rhombohedral Al5In2P3As4 in R3m; MACE-MPA-0+D3(BJ) (machine-learned potential); cell volume (hexagonal axes, Z = 3): 971.6 Å³
orthorhombic CdCs2Ge3S8 in P212121; r2SCAN+rVV10; cell volume (56 atoms): 1565 Å³
orthorhombic Rb3AsTeS3 in Pnma; DFT-r2SCAN; cell volume: 1140 Å³; number of atoms in the cell: 32
triclinic VTlO3 in P-1; DFT-r2SCAN; cell volume (20 atoms): 347.0 Å³
Ag3BiS4 in I-42m; DFT-PBEsol; cell volume: 383.7 Å³; number of atoms in the cell: 16
orthorhombic WTa3N4 in Imm2; DFT-r2SCAN; cell volume (16 atoms): 170.6 Å³; volume per atom: 10.66 Å³
tetragonal Au2FeSc3 in P4/mmm; DFT-r2SCAN; cell volume (Z = 1): 110.5 Å³; volume per atom: 18.41 Å³
hexagonal Al3Co in P63/mmc; MS-B86bl; cell volume: 111.9 Å³; number of formula units Z: 2
Al4Ga2SbAs5 in R3; MACE-MPA-0 (machine-learned potential); cell volume (hexagonal axes): 881.9 Å³; number of formula units Z: 3; volume per atom: 24.50 Å³
Ta3Co4Ge2Si2 in Immm; DFT-HSE06; cell volume: 287.0 Å³; number of formula units Z: 2; volume per atom: 13.05 Å³
epsilon-InSe in P-6m2; DFT (LDA); cell volume: 225.7 Å³; number of atoms in the cell: 8
orthorhombic GaTi6C4 in Cmcm; DFT-r2SCAN; cell volume (Z = 4): 526.2 Å³
rhombohedral TaBi2NaO6 in R3; AM05; cell volume (hexagonal axes): 433.5 Å³; number of formula units Z: 3
monoclinic NbTl2CsTeSe3 in Cm; DFT-PBEsol; cell volume: 539.6 Å³; number of atoms in the cell: 16
orthorhombic CoAlIr4Pt6 in Amm2; MACE-MPA-0 (machine-learned potential) (remark: not the ground state); cell volume (Z = 2): 353.3 Å³; volume per atom: 14.72 Å³
Ba2YPdO6 in Fm-3m; r2SCAN+rVV10; cell volume: 575.4 Å³; number of atoms in the cell: 40